Computed values

formula, symmetry, functional, p-type carrier mobility at 600 K computed with AMSET [cm² V⁻¹ s⁻¹], AMSET power factor S²σ at optimal hole doping at 600 K [μW/(cm K²)], "p-type Seebeck coefficient S (10¹⁹ cm⁻³, 600 K, AMSET) [μV K⁻¹]", maximum p-type thermoelectric figure of merit at 600 K (assumed κ_L), hole drift mobility along the second-best axis at T = 600 K from AMSET [cm² V⁻¹ s⁻¹], Fröhlich scattering rate for holes in the pristine material at 600 K [per ps]
wurtzite gallium phosphide, P6₃mc, "AMSET without the carriers' screening of phonons (r²SCAN's bands fitted to HSE06's, with spin-orbit coupling)", 67, 29.2, 378, 0.85, 76, 37.8
CdBeTe₂, I4̄2d, "AMSET without the carriers' screening of phonons (r²SCAN's bands fitted to HSE06's, with spin-orbit coupling)", 29, 12.8, 369, 0.51, 28, 108.9